First-principles data

compound  space group  functional  remark  magnetic moment per formula unit [μB]
B1 C1 Ni1 Y1  P4/nmm  DFT (r2SCAN)  -  0.00
C16 Hf7 N32 Pb1  C2  r²SCANh  -  0.00
K2Nb6P3S6  P63/mcm  DFT (r2SCAN)  -  0.00
MnFe3P2  Pm  DFT (r2SCAN)  -  8.14
Al7 Cu16 Tm6  Fm-3m  DFT (r2SCAN)  4f moments left out  0.00
BaIr  R-3m  r²SCAN+D3(BJ)  doubtful  0.86
Cs1 Ga1 O2  Fd-3m  DFT (r2SCAN)  -  0.00
Co1 Fe3 Ni1 Pd1  P3m1  hybrid DFT (HSE06)  another spin order may be lower  11.85
As5 K2 Rh2 Zn4  I4/mmm  DFT (r2SCAN)  -  0.00
Cd4 Lu1 Rh1  F-43m  DFT (r2SCAN)  -  0.00
Fe4 O12 S1 Te1  Cmmm  DFT-PBEsol  another spin order may be lower  8.49
Ge1 P4 Sn1 Zn2  I-4  hybrid DFT (HSE06)  -  0.00
Ba1 Fe1 O10 Si4  P4/ncc  BEEF-vdW  -  4.0
Fe4 Hf1 Sb4 Ti3  I-42m  DFT (r2SCAN)  -  3.98
Al1 Nb1 O12 Sr4 Ti2  I4/mmm  r²SCAN+rVV10  -  0.00
SmPN2  Pmmn  DFT (r2SCAN)  4f moments left out  0.00
Al2 Se3  Cc  r²SCAN+rVV10  -  0.00
Au3 Ru1  P-6m2  BEEF-vdW  another spin order may be lower  1.38
Te1 Zn1  Cmcm  r²SCAN+rVV10  -  0.00
Ba2CuSbF2  R3m  r²SCAN+rVV10  -  0.00
gamma-Sb2O3  -  DFT (r2SCAN)  -  0.00
Co2 In3 Ni1  P4/mmm  MS1  another spin order may be lower  2.2
C4H8CuN2O4  P2_1/c  vdW-DF-cx  -  1.00
Ca2 Ga3  Fdd2  DFT (r2SCAN)  -  0.00